| Formula | Symmetry | Method | Result |
|---|---|---|---|
| monoclinic Na$_2$HOCl | P2$_1$/m | LDA | conventional cell volume 139.7 Å³; number of atoms in the cell 10 |
| rocksalt scandium mononitride | Fm-3m | PBEsol | conventional cell volume 89.03 Å³; number of formula units Z 4 |
| cubic InF$_2$ | Fm-3m | r2SCAN+rVV10 | conventional cell volume 172.4 Å³; number of formula units Z 4 |
| zinc-blende InSb | F-43m | r2SCAN+rVV10 | conventional cell volume (8 atoms) 278.0 Å³ |
| monoclinic CsAgHfSe$_3$ | P2$_1$/m | r2SCAN+rVV10 | conventional cell volume (Z = 2) 335.9 Å³ |
| K2LiGaAs2 | Cmce | PBEsol | conventional cell volume 1165 Å³; number of formula units Z 8 |
| tetragonal Y$_2$ScH$_6$ | I4/mmm | r2SCAN | conventional cell volume (18 atoms) 194.6 Å³ |
| MoZn3 | P63/mmc | r2SCAN+D3(BJ)-ATM | conventional cell volume 222.6 Å³; number of formula units Z 4 |
| cubic Cs$_6$Ga$_{13}$Ge$_{13}$As$_8$ | F-43m | r2SCAN | conventional cell volume 3944 Å³; number of formula units Z 4; volume per atom 24.65 Å³ |
| monoclinic Ba$_3$In$_2$Te$_6$ | C2/c | r2SCAN+rVV10 | conventional cell volume (44 atoms) 1699 Å³ |
| tetragonal MnFePt$_4$Ga$_2$ | P4/mmm | MACE-MPA-0 (machine-learned potential) | conventional cell volume (8 atoms) 118.2 Å³ |
| hexagonal TiAuAl | P-6m2 | PET-OMat-S (machine-learned potential) | conventional cell volume (Z = 1) 50.30 Å³; volume per atom 16.77 Å³ |
| trigonal Cr$_2$Ge | P-3m1 | r2SCAN | conventional cell volume (6 atoms) 88.14 Å³; volume per atom 14.69 Å³ |
| cubic platinum | Fm-3m | PBE | conventional cell volume (4 atoms) 62.62 Å³ |
| rhombohedral CsScSe$_2$ | R-3m | PBE | conventional cell volume (hexagonal axes) 356.0 Å³; number of formula units Z 3 |
| trigonal PdIn$_2$SiSe$_6$ | P3$_1$ | r2SCAN | conventional cell volume (Z = 3) 821.1 Å³; volume per atom 27.37 Å³ |
| EuGe2-type calcium disilicide | - | WC | conventional cell volume (3 atoms) 63.19 Å³; volume per atom 21.06 Å³ |
| orthorhombic SnPtO$_4$ | Cmmm | r2SCAN | conventional cell volume 138.0 Å³; number of formula units Z 2; volume per atom 11.50 Å³ |
| α-stannous oxide | - | PBE+D3(BJ) | conventional cell volume (4 atoms) 70.12 Å³ |
| tetragonal MnMoAl | P4/nmm | PBEsol | conventional cell volume (Z = 2) 79.84 Å³ |